According to r²SCAN, YSc2N3 (space group No. 164) has a volume of the conventional unit cell of 75.09 Å³ and a number of atoms in the cell of 6. According to r²SCAN, LiReO4 (space group No. 88) has a cell volume V (24 atoms) of 308.4 Å³. According to rev-vdW-DF2, NbMo3Se2Te6 (space group Cm) has a cell volume of 587.6 Å³ and a number of atoms in the cell of 24. According to TPSS, ordered Ta0.5Nb0.5C (space group No. 123) has a unit cell volume of 44.88 Å³, a number of atoms in the cell of 4 and a volume per atom of 11.22 Å³.